Computed values

Mn2CoGaC (space group P4/mmm) / r2SCAN / distance to the convex hull: 138 meV atom⁻¹ / cohesion energy: 4.41 eV atom⁻¹ / DOS(E_F): 0.44 per eV per atom / bare electronic specific heat coefficient γ: 5.20 mJ/(mol K²) / ρ: 7.06 g/cm^3